crystal; space group; method; result
corundum (alumina); -; LDA; "unit cell volume (hexagonal axes, Z = 6) 252.3 Å³; volume per atom 8.411 Å³"
trigonal WSi2C3; P3m1; PBEsol; "cell volume V (6 atoms) 66.69 Å³; volume per atom 11.11 Å³"